DFT results

Formula & Space group & Theory & Result \\
\hline
LiRuIn2 & Fm-3m & PBE & unit cell volume (16 atoms) 277.4 Å³ \\
RbBaGdH6 (rubidium barium gadolinium hydride) & P-62m, #189 & r2SCAN & unit-cell volume 280.1 Å³; number of formula units Z 2; volume per atom 15.56 Å³ \\
Ru4NiRh3P4 (ruthenium nickel rhodium phosphide) & P-43m, #215 & r2SCAN+rVV10 & volume of the unit cell (Z = 1) 163.9 Å³ \\
intermetallic Ba8CuIn2 & C2/m, #12 & r2SCAN+rVV10 & unit cell volume (22 atoms) 955.2 Å³ \\
Ni5(SeO3)4Br2 & P-1, #2 & r2SCAN+U & unit cell volume 338.3 Å³; number of formula units Z 1; volume per atom 14.71 Å³ \\
GaAl5P6 (gallium aluminum phosphide) & P31m, #157 & r2SCAN+rVV10 & cell volume (12 atoms) 244.9 Å³; volume per atom 20.41 Å³ \\
Si3CSn2 & Imm2, #44 & HSE06 & unit-cell volume 245.7 Å³; number of formula units Z 2 \\
La8Bi2SbAs3Te2 & P-1 & PBEsol & cell volume V 509.2 Å³; number of atoms in the cell 16; volume per atom 31.83 Å³ \\
Mo2VSi2 (molybdenum vanadium silicide) & P4/mbm, #127 & PET-OMAD-S (machine-learned potential) & unit cell volume (10 atoms) 137.0 Å³ \\
intermetallic RuNiCu & I4mm, #107 & MACE-MPA-0 (machine-learned potential) & cell volume (6 atoms) 73.64 Å³ \\
V3NiO (vanadium nickel oxide) & Cmcm, #63 & r2SCAN & unit cell volume (Z = 4) 226.2 Å³ \\
Zn3CS & P3m1, #156 & MACE-MPA-0 (machine-learned potential) & volume of the unit cell 75.06 Å³; number of atoms in the cell 5 \\
RuNbO4 (ruthenium niobium oxide) & Cmmm, #65 & MACE-MPA-0 (machine-learned potential) & volume of the conventional unit cell 140.0 Å³; number of atoms in the cell 12 \\
Ti16Ru15Sb (titanium ruthenium antimonide) & R3m, #160 & r2SCAN & unit-cell volume (hexagonal axes) 1409 Å³; number of formula units Z 3 \\
Na2TiCrO6 (sodium titanium chromium oxide) & P4/mmm, #123 & PET-MAD-S 1.6 (machine-learned potential) & volume of the unit cell 106.2 Å³; number of atoms in the cell 10 \\
intermetallic NbWMo & P3m1, #156 & PBE & conventional cell volume 49.53 Å³; number of formula units Z 1; volume per atom 16.51 Å³ \\
La2Au4Zn2AlGa & C222 & HSEsol & volume of the unit cell 411.3 Å³; number of formula units Z 2; volume per atom 20.56 Å³ \\
Cs2VMo3O12 (cesium vanadium molybdenum oxide) & C2, #5 & PBE+U & conventional cell volume 563.4 Å³; number of atoms in the cell 36 \\
In3Ge (indium germanide) & I4/mmm, #139 & optB88-vdW & cell volume V (8 atoms) 209.6 Å³ \\
ScRhS & F-43m & HSE06 & volume of the conventional unit cell 203.1 Å³; number of formula units Z 4 \\
Ga2TeSe & P-3m1, #164 & HSE06+D3 & conventional cell volume 447.6 Å³; number of formula units Z 4 \\
InGa7As8 & F-43m & r2SCAN+rVV10 & unit cell volume 1484 Å³; number of atoms in the cell 64 \\
LuScCu2Si2 (lutetium scandium copper silicide) & P-6m2, #187 & r2SCAN & volume of the conventional unit cell 97.74 Å³; number of formula units Z 1 \\
GaBNP & P3m1 & rev-vdW-DF2 & volume of the unit cell 53.11 Å³; number of formula units Z 1 \\
intermetallic VWMoRu & F-43m, #216 & LDA & unit cell volume 225.1 Å³; number of formula units Z 4 \\
CsAu5Ga8 & Cmmm & r2SCAN+rVV10 & volume of the unit cell (112 atoms) 2373 Å³ \\
MgAg2SiOSe3 & Cm & OFR2 & cell volume 335.4 Å³; number of formula units Z 2; volume per atom 20.96 Å³ \\
TaWPt2Te8 & P2/m & PBEsol & unit cell volume 308.9 Å³; number of atoms in the cell 12; volume per atom 25.74 Å³ \\
K2AgCdCl5 (potassium silver cadmium chloride) & Cmc2_1, #36 & r2SCAN+rVV10 & unit cell volume 916.9 Å³; number of atoms in the cell 36 \\
BaMg2Sb2 (barium magnesium antimonide) & I4/mmm, #139 & r2SCAN+D3(BJ) & unit cell volume (10 atoms) 302.7 Å³ \\
Fr2PdSb (francium palladium antimonide) & Amm2, #38 & PET-MAD-S 1.6 (machine-learned potential) & unit cell volume 660.7 Å³; number of atoms in the cell 16 \\
1T'''-molybdenum disulfide & - & r2SCAN+D4 & unit cell volume 166.5 Å³; number of atoms in the cell 9 \\